Calculated properties

compound  symmetry  case  functional  result
Ge4MoTaV4Zr2  I4mm, tetragonal  -  DFT-r2SCAN  lowest optical phonon at the zone centre (negative if imaginary) 97.48 cm⁻¹
AuCu2Pd5  I4/mmm, tetragonal  -  EAM (force field)  lowest optical phonon at the zone centre (negative if imaginary) 62.42 cm⁻¹
CdPbSSe  P63mc, hexagonal  at 1 GPa  DFT (LDA)  lowest optical phonon at the zone centre (negative if imaginary) 16.19 cm⁻¹
Au3Mg2Ni  R-3m, rhombohedral  -  DFT-HSE06  lowest optical phonon at the zone centre (negative if imaginary) -30.58 cm⁻¹
Ag2BaGaGe  I4mm, tetragonal  -  DFT (LDA)  lowest optical phonon at the zone centre (negative if imaginary) 40.43 cm⁻¹
CdRh2O4  Fd-3m  -  DFT-PBEsol  lowest optical phonon at the zone centre (negative if imaginary) 117.9 cm⁻¹; mean lattice thermal conductivity at 300 K 21.27 W/(m K); mean lattice thermal conductivity at 300 K with a single isotope of each element 21.52 W/(m K)
Al2In2N7Sc3  R-3m, rhombohedral  +2% biaxial strain in the (0001) plane, other dimensions held  PET-OMat-S (machine-learned potential)  lowest optical phonon at the zone centre (negative if imaginary) 67.36 cm⁻¹
CGe2Si4Sn  Cm, monoclinic  -4.5% biaxial strain in the (001) plane  PET-OMat-S (machine-learned potential)  lowest optical phonon at the zone centre (negative if imaginary) 45.20 cm⁻¹